Simulation summary

With DFT-r2SCAN, we obtain for Ba3GaO4F (I4/mcm) a high-frequency edge of the phonon DOS of 651 1/cm, a frequency of the highest longitudinal optical (LO) mode at the Γ point of 645 1/cm, an average phonon frequency of 235 1/cm, a Debye temp. (from avg. phonon frequency) of 451 K, a maximum phonon gap of 145 1/cm and a zero-point energy of 43.8 meV/atom.
Calculations on BiAsO4 (Pbcn) with TASK yield a computed band-gap energy of 4.43 eV.
Calculations on Rb2Ga2O(BO3)2 (P2_1/c) with r2SCAN shifted to the HSE06 gap yield a refractive index along the b axis at 589 nm of 1.59, a refractive index nc at 589 nm of 1.59 and a RI (589 nm, ⊥ bc plane) of 1.61.
With DFT-PBEsol, we obtain for Mg2V2O7 (C2/m) (-1.5% biaxial strain in the (100) plane) a lowest zone-center optical phonon frequency (negative if imaginary) of 45.58 1/cm, an average high-frequency dielectric constant of 4.391 and a n∞ (orientational average) of 2.095.
Calculations on MgScAlO4 (R3m) with DFT-r2SCAN yield a distance to the convex hull of 54 meV/atom, an E_coh of 6.33 eV per atom and a mass per unit volume of 3.54 g cm⁻³.
Calculations on CdV2O(PO4)2 (Pnma) with r2SCAN+U shifted to the HSE06 gap yield a computed onset energy in excess of the band gap Eg of 0.13 eV, a direct optical absorption coefficient α at λ = 589 nm of 0.00 per μm and an ideal solar cell efficiency for a 0.5 μm thick absorber with direct absorption only of 7.8 %.
Calculations on a F_O center in ilmenite-type ZnTiO3 (in the growth that favours it most) with r2SCAN with HSE06 band edges (remark: further charges may be stable) yield a formation energy (charge +1, Fermi level at VBM) of -3.09 eV and a formation energy (charge 0, Fermi level at VBM) of 0.79 eV.
With Tersoff (force field), we obtain for Si-III a lowest zone-center optical phonon frequency (negative if imaginary) of 178.4 1/cm.
With r2SCAN with spin–orbit coupling, we obtain for electrons in the conduction band of CaLu2O4 (Pnma) a S at carrier concentration 1e+18 cm⁻³ and T = 900 K of -617 uV/K, a S at carrier concentration 1e+19 cm⁻³ and T = 900 K of -419 uV/K, a S at carrier concentration 1e+20 cm⁻³ and T = 900 K of -227 uV/K and a S at carrier concentration 1e+21 cm⁻³ and T = 900 K of -70 uV/K.
Calculations on TmP (Fm-3m) with DFT-r2SCAN yield an ε1 at 633 nm of 7.8 and an imaginary part of the relative permittivity at 633 nm of 11.
With r2SCAN with HSE06 band edges, we obtain for a Mg_Al center in ordered Al2CSe0.5S0.5 (I-4) a (0/−) charge transition level above the VBM of 0.98 eV and a (0/−) charge transition level below the CBM of 1.31 eV.
With HISS, we obtain for Cu6MgGe (P4/mmm) (remark: doubtful: it relaxed to a cell whose proportions differ from the given one's by over 8%) a computed band-gap energy of 0.00 eV.
With DFT-r2SCAN, we obtain for HfAu5 (C2/m) a V/N of 18.1 Å³ per atom.
Calculations on ZnO (P3m1) (-1.2% biaxial strain in the (0001) plane) with GLLB-SC yield a computed smallest direct gap of 2.210 eV. Experimentally, unstrained ZnO (P63mc) has a band gap of 3.2 eV (bulk).
With r2SCAN+U, we obtain for RbTl2UI6 (R3) a depth of the other spin channel's band edge below the valence band maximum of 1.07 eV and an opposite-spin conduction band edge above the CBM of 0.38 eV.
With DFT-r2SCAN, we obtain for ScTaCo4 (F-43m) a formation energy of -0.14 eV per atom.
With DFT-r2SCAN, we obtain for La6NiRhIn2 (P-1) a La–Ni nearest-neighbor distance of 2.65 Å, a La–Rh nearest-neighbor distance of 2.79 Å and a La–In nearest-neighbor distance of 3.33 Å.
Calculations on Ca3InO (P6_3/mmc) with DFT-r2SCAN yield an ε2^inter(3 eV) of 5.5 and an ε2^inter(5 eV) of 5.0.
Calculations on Sn2IF3 (C2221) with DFT-r2SCAN yield a powder d_eff of 0.25 pm/V, a max. d_SHG (all polarizations parallel) of 0.35 pm/V and a nonlinear optical Miller delta δM of 0.006 pm/V.
With DFT-PBEsol, we obtain for tetragonal zircon BiVO4 (I4_1/amd) an average high-frequency dielectric constant of 5.794, a n∞ (orientational average) of 2.407 and a birefringence n∥ − n⊥ relative to the optic axis of 0.364. As measured, BiVO4 (phase not stated) has a refractive index of 2.45 (single crystal, at 670 nm, mean refractive index).
With PET-MAD-S 1.6+D3(BJ) (machine-learned potential), we obtain for Ca3SeC3 (Cmmm) (+1.5% uniaxial strain along [010], other dimensions held) a lowest zone-center optical phonon frequency (negative if imaginary) of 51.16 1/cm.
With r2SCAN with HSE06 band edges, we obtain for a V_Ta center in TaRuSb (F-43m) a (+/0) charge transition level above the VBM of 0.74 eV, a (+/0) charge transition level below the CBM of 0.56 eV, a (0/−) charge transition level above the VBM of 0.74 eV, a (0/−) charge transition level below the CBM of 0.55 eV, a (−/2−) charge transition level above the VBM of 0.74 eV and a (−/2−) charge transition level below the CBM of 0.55 eV.
With HSE06 with spin–orbit coupling, we obtain for ordered AgTe0.5SeS0.5 (Cc) an undoped electrical conductivity over relaxation time at 600 K of 4.4e-05 ×10¹⁸ per Ω m s and an undoped electrical conductivity over relaxation time at 900 K of 0.0048 ×10¹⁸ per Ω m s.
With DFT-r2SCAN, we obtain for TiGa2 (Cmmm) a free-carrier plasma frequency of 3.79 eV, a root-mean-square Fermi velocity of 4.91 ×10⁵ m/s, a bulk resistivity × electron mean free path of 17.7 ×10⁻¹⁶ Ω m², a minimum unscreened plasma frequency of 3.16 eV, a maximum plasma energy ħω_p of 4.09 eV and a ρλ along the most favorable axis of 14.2 ×10⁻¹⁶ Ω m².
Calculations on Ga7Sb5As2 (R3m) with PET-MAD-S 1.6 (machine-learned potential) yield a lowest zone-center optical phonon frequency (negative if imaginary) of 28.35 1/cm.
Calculations on SrCo2Si (R-3m) with r2SCAN with spin–orbit coupling yield a MCA constant of -0.89 MJ/m³ and a MAE of -0.21 meV per magnetic atom.
Calculations on La3Pd2PtIn3 (P-62m) with DFT-r2SCAN yield a colour parameter L* of 77, an a* of -4, a yellowness (b*) of 6 and a C* of 7.
Calculations on Sr2AgAl4Si3 (P-4m2) with DFT-r2SCAN yield a λ_dip (reflectance) of 600 nm and a reflectivity at the dip of 53 %.
With Boltzmann equation in r2SCAN+rVV10, we obtain for Er2TeS2 (Immm) an off-diagonal fraction κOD/κL at 300 K (BTE, r2SCAN) of 1.92 %, a ratio of maximum to minimum directional lattice thermal conductivity at 300 K from the Boltzmann transport equation with the r2SCAN functional of 1.93, a minimum over directions of the lattice thermal conductivity κl at 300 K from r2SCAN Boltzmann transport of 2.65 W/(m K), a mean fractional phonon linewidth at T = 300 K from r²SCAN Boltzmann transport calculations of 4.75 %, a directionally averaged lattice thermal conductivity κL at 300 K from the r2SCAN phonon BTE of 4.18 W/(m K) and an average κ_lat (r2SCAN+vdW, 300 K, grain size 20 nm) of 1.93 W/(m K).
With r2SCAN+U shifted to the HSE06 gap, we obtain for MgV2O4 (P1) a long-wavelength refractive index of 2.07, an ε∞ of 4.29, a 589 nm refractive index of 2.17, a long-wavelength birefringence of 0.069, a birefringence (λ = 589 nm) of 0.098 and a direct absorption onset at α = 1 μm⁻¹ of 2.75 eV.
With PET-OMat-S (machine-learned potential), we obtain for LaYO3 (P-3m1) (at 5 GPa) a V/N of 14.6 Å³ per atom.
With DFT-r2SCAN, we obtain for AgZn6In (Pmm2) a width of the photon-energy range with hyperbolic dispersion of 0.00 eV and an average interband contribution to Im(ε) in the 800–2500 nm range of 56.